Calculated properties

Compound  Symmetry  Case  Functional  Remark  CBM effective mass [m_0]
NaMoCl6  P4_2/m  -  r²SCAN+U+rVV10  -  4.30
CsKTl2Cl8  I-4  -  r²SCAN+rVV10  -  0.86
Ba2WO5  Pnma  -  r2SCAN meta-GGA  doubtful  1.29
ordered Zn0.5Cd0.5S0.25Se0.25Te0.5  Amm2  -2.4% (001) biaxial strain, out-of-plane dimension fixed  PBEsol+D3(BJ)  -  0.10
NaLiPbSe2  C2/m  -  r²SCAN+rVV10  -  0.27
CsRbSnS3  C2/m  -  r²SCAN+rVV10  -  0.61
Ba3Sc4O9  R-3  -  r2SCAN meta-GGA  -  2.30
ordered Ba0.2Sr0.2Ca0.6Te  Cm  -  r2SCAN meta-GGA  doubtful  0.38
Ba2Ca2SbBiS  I4mm  -  DFT (PBEsol)  -  0.16
CsAcSe2  P6_3/mmc  -  MVS  -  0.56
Mg2Hg2RuO6  C2/m  -  r2SCAN meta-GGA  -  1.80
CsKRhF6  P312  -  r2SCAN meta-GGA  -  28.00
C3H5N9  P-1  at 1.5 GPa  GAM  -  2.05
Be2Zn3S3Te2  R3m  +3.6% shear strain between [0001] and [1-100]  HSE06 hybrid DFT  -  0.23
ordered In0.2Al0.8P0.8Sb0.2  R3m  -  BEEF-vdW  -  0.38
AgBi2CuSe4  Pmn2_1  -  r²SCAN+rVV10  -  0.69
Ag2MgGeSe4  I-4  -  r²SCAN+rVV10  -  0.15
helium (He)  Fm-3m  at 4.5 GPa  revTPSS  -  0.86
TlIn2TiI6  P1  -  r²SCAN+U+rVV10  -  3.20
ordered In0.125Ga0.875Se0.875S0.125  P3m1  +3% (0001) biaxial strain, out-of-plane dimension fixed  r²SCAN+D3(BJ)  -  0.14
C13H11Br2NO3S2  P-1  -  r²SCAN+rVV10  -  9.40
Cs2H2Te  C2/c  +2% equibiaxial strain in (010)  r²SCAN+rVV10  -  0.59
Sc2Ti2O7  C2/m  -  r2SCAN meta-GGA  -  4.50
KTl3F6  P2_1/c  -  r2SCAN meta-GGA  -  1.60
ordered Al1.5Ga0.5CO  Fmm2  -  HISS  -  0.30
La3CuO6  Cmc2_1  -  r2SCAN meta-GGA  -  11.00
C12H10CrO3S  P21  -  r²SCAN+rVV10  -  9.70
Ge9Si  I-4  -  DFT (PBEsol)  doubtful: the gap is so narrow that the bands may be inverted  0.11
CaAl2SnO6  P-3m1  -  r²SCAN+D3(BJ)  -  0.44
KZr(HPO4)(PO4)  P2/c  -  r2SCAN meta-GGA  -  2.20
C3H7MnNO7  P2_12_12_1  -  r²SCAN+U+rVV10  -  7.00
SrCaAg2AsP  P3m1  1 + 1 superlattice  HSE06 hybrid DFT  -  0.06